Calculations on Mg2AgGa9 [P4/mmm, no. 123] with DFT-r2SCAN yield a minimum Ag–Ga interatomic distance of 2.91 Å, a shortest Ga–Ga bond length of 2.91 Å and a minimum Mg–Ga interatomic distance of 2.91 Å. Calculations on LaZn2GaGe [P4/nmm] with DFT-r2SCAN yield a 4p orbital population per Ge atom (occupied states) of 3.6 and a mean energy of the filled germanium 4p states measured from the Fermi level of -3.25 eV. Calculations on the (100) facet of ScHfSn [P4/nmm, no. 129] (12.5 Å film) with HISS yield a computed band-gap energy of 0.0 eV. With r2SCAN+rVV10, we obtain for C8H8O2S2 [P-1] a conduction-band density-of-states effective mass of 5.3 m0, an effective density of states in the conduction band at 300 K of 3.1e+20 per cm³, an energy of the next conduction band above the lowest one of 2.73 eV, a hole effective mass mp* of 5.6 m0, a mh* (DOS) of 7.9 m0 and an effective density of states in the valence band at 300 K of 5.6e+20 per cm³. With r2SCAN+rVV10, we obtain for Cs4EuCl6 [R-3c] an energy above the ground-state hull of 7 meV per atom, an atomization energy per atom of 3.69 eV/atom and a theoretical density of 3.66 g/cm³. Calculations on Hg2Ge2Sb3As [C2, no. 5] with DFT-HSE06 yield an atomic volume of 30 Å³/atom. With DFT-r2SCAN, we obtain for Y3PSe2 [Immm, no. 71] a reflectance (λ = 450 nm) of 17 %, a reflectance (λ = 550 nm) of 10 %, a reflectance (λ = 633 nm) of 37 % and a reflectance (λ = 650 nm) of 44 %. Calculations on neutral interstitial boron (B_{i}) in RbMgBO3 [P213, no. 198] (24-atom cell) with SCAN yield a total spin magnetic moment of the cell of 1 μ_B, a largest atomic spin magnetic moment of 0.122 μ_B and a median photon energy hν for optical transitions of 11.69 eV. Calculations on K2TlYF6 [R3, no. 146] with r2SCAN + SOC yield a spin-orbit-induced spin splitting in the valence band of 0.00 meV, a spin splitting of the conduction band of 6 meV and a spin-splitting coefficient α for conduction electrons of 0.14 eV Å. With DFT-r2SCAN, we obtain for La6YAl2 [C2/m, no. 12] a minimum Y–Al interatomic distance of 3.11 Å, a minimum La–Al interatomic distance of 3.27 Å and a shortest La–La bond length of 3.36 Å. Calculations on filled skutterudite LaFe4As12 [Im-3, no. 204] with DFT-r2SCAN yield a bulk modulus K of 121 GPa. With r2SCAN+rVV10, we obtain for TlAg3HfTe4 [P-43m] a formation energy per atom of -0.3 eV/atom. Calculations on CaMn4P12 [Im-3, no. 204] with DFT-r2SCAN yield an ε1 at 633 nm of 19 and an imaginary part of the dielectric function at 633 nm of 11. Calculations on YMnFeO5 [Pbam, no. 55] with r2SCAN+U yield a formation energy per atom of -2.5 eV/atom. With r2SCAN+U, we obtain for Np(PO4)Cl [C2/m] an atomic volume of 15 Å³/atom. Calculations on Be2GeSiP4 [I-4, no. 82] (at 300 K) with DFT-r2SCAN yield a size of cubic forces relative to harmonic forces in per cent for classical thermal motion of 14, a 100 × τ_4ph⁻¹/τ_total⁻¹ for heat-carrying modes of 5 and a percentage of κ_lat carried by phonon coherences of 0.00.